First-principles data

| compound | symmetry | functional | B/G | longitudinal elastic wave velocity (vl) [km/s] | transverse sound velocity [km/s] | average sound velocity [km/s] | θD [K] | κph,min [W m-1 K-1] |
|---|---|---|---|---|---|---|---|---|
| monoclinic Pb2(C2O4)Cl2 | C2/m, #12 | r²SCAN | 1.89 | 3.27 | 1.82 | 2.03 | 237 | 0.59 |